r2SCAN+rVV10 run on Cs2Pb3Br8 in C2/m finished: band gap pressure coefficient = 82.4 meV/GPa, calculated bandgap volume deformation potential α_V = -0.94 eV, calculated volume deformation potential of the minimum direct band gap = -0.94 eV, incompressibility K = 11.4 GPa
r2SCAN+rVV10 shifted to the HSE06 gap run on monoclinic ZnSb (zinc monoantimonide) in P21/c finished: calculated optical absorption onset relative to E_g = 0.01 eV, direct-transition absorption onset at α = 10 × 10⁴ cm⁻¹ = 1.43 eV, 589 nm absorption coefficient due to k-conserving transitions = 46 per μm, theoretical maximum power conversion efficiency of a 0.5 μm thick solar cell from direct absorption = 16.3 %
DFT-r2SCAN run on monoclinic Na2CaMgF6 in P21/c finished: nearest-neighbour Mg–F distance = 1.97 Å, nearest-neighbour Ca–F distance = 2.21 Å, nearest-neighbour Na–F distance = 2.28 Å
DFT-HSE06 run on Co2InBr8 in C2/m finished: calculated minimum vertical gap between the valence and conduction bands = 0.57 eV
DFT-r2SCAN run on monoclinic Nb3Ni5Sb5 in C2 finished: modulus of rigidity (G) = 64.3 GPa, E-modulus = 164 GPa, Poisson's ratio = 0.28, crystallographic density D_x = 7.71 g/cm3, incompressibility K = 123 GPa, elastic anisotropy (universal index) = 0.05
r2SCAN+rVV10 with HSE06 band edges run on orthorhombic SrIn2S4 (strontium indium sulfide) in Fddd, Mg_In, Wyckoff position 32h (0.09, 0, 0.95) (remark: further charges may be stable) finished: trap level E_t − E_v (0/-1) = 0.75 eV, trap depth E_c − E_t (0/-1) = 2.47 eV
DFT-r2SCAN run on TbCo9Si2 in I41/amd finished: ΔH_f = -0.23 eV atom⁻¹
revPBE+D3 run on 2H-aluminum nitride finished: bulk elastic modulus = 203 GPa; vs measured: bulk modulus = 201 GPa (ceramic, hot pressed, 1% porosity)